[optB86b-vdW] NiV [No. 123]: frequency of the lowest Γ-point optical mode (negative values denote imaginary frequencies) = 199.7 cm-1
[r2SCAN+rVV10] ScSiTe₃ [No. 148]: atomic volume = 31 Å3/atom
[r²SCAN] TmP₅ [No. 11]: vibrational Helmholtz free energy at 50 K = 50 meV/atom, vibrational Helmholtz free energy at 100 K = 48 meV/atom, vibrational Helmholtz free energy at 200 K = 36 meV/atom, vibrational Helmholtz free energy at 298 K = 14 meV/atom, vibrational Helmholtz free energy at 600 K = -90 meV/atom, vibrational Helmholtz free energy at 1000 K = -286 meV/atom
[r2SCAN with HSE06 band edges] tetragonal BaO2 [I4/mmm], F on O's site (remark: further charges may be stable): ZPL energy for electron capture by the 0 charge state = 2.39 eV, reorganization energy for electron capture by the q = 0 defect = 1.25 eV, average phonon energy ⟨ħω⟩ for electron trapping at a defect of charge 0 = 85 meV, lower bound on the electron–phonon coupling strength (Huang–Rhys S) for electron capture at defect charge 0 = 14.8, classical NMP barrier (e⁻ capture, initial charge state 0) = 0.26 eV, PL peak position for radiative electron capture by the 0 charge state = 1.14 eV
[r²SCAN] YbRhC₂O₆ [No. 2]: magnetization = 0.10 T, spin polarization at the Fermi level = 100 %
[r2SCAN+rVV10] marcasite-type nickel diantimonide (110)/tetragonal barium tungstate (001) interface: smallest cross-interface atomic separation = 2.10 Å, interface dipole Δ = 0.724 eV
[r²SCAN] Au₃AgLa₂ [No. 69]: wavelength of the dip in reflectivity = 390 nm, reflectance at the dip = 24 %
[r²SCAN] AuSr₂ [No. 58]: mean Bader basin volume V_Bader of Sr = 30.6 Å3, mean Bader basin volume V_Bader of Au = 63.8 Å3